Calculated properties

compound, symmetry, case, functional, vacuum work function [eV]
Al4CoLa, #51, "(101) face, half a layer of Al termination above La", r2SCAN, 3.41